tetragonal CaPtAl6 (space group P4/mmm) | r2SCAN | unit cell volume: 154.9 Å³ | number of formula units Z: 1 | volume per atom: 19.36 Å³
Ir3Ga (space group P63/mmc) | PBE | unit cell volume (8 atoms): 116.8 Å³
trigonal Sn6C5Ge (space group P31m) | PBE | unit cell volume: 218.6 Å³ | number of formula units Z: 1
rhombohedral Ge (space group R-3c) | r2SCAN | unit cell volume (hexagonal axes): 750.2 Å³ | number of atoms in the cell: 36
ZnGeN2 (space group R3m) | r2SCAN | unit cell volume (hexagonal axes): 138.4 Å³ | number of formula units Z: 3
tetragonal Ra2YPaO6 (space group I4/m) | r2SCAN | unit cell volume: 346.2 Å³ | number of formula units Z: 2
tetragonal Y4CoIn3 (space group P4/mmm) | r2SCAN | unit cell volume (Z = 1): 198.6 Å³ | volume per atom: 24.82 Å³
tetragonal Ti2TaSb (space group P4/mmm) | SevenNet-0 (machine-learned potential) | unit cell volume: 74.05 Å³ | number of atoms in the cell: 4
Sc2CN (space group R-3m) | r2SCAN | unit cell volume (hexagonal axes, Z = 3): 145.2 Å³
Rb2SiH6 (space group Fm-3m) | r2SCAN | unit cell volume (Z = 4): 532.4 Å³ | volume per atom: 14.79 Å³
w-BN (space group P63mc) | vdW-DF-cx | unit cell volume: 23.93 Å³ | number of formula units Z: 2 | volume per atom: 5.982 Å³
rhombohedral KTlAg2Br6 (space group R3) | r2SCAN+rVV10 | unit cell volume (hexagonal axes): 903.0 Å³ | number of formula units Z: 3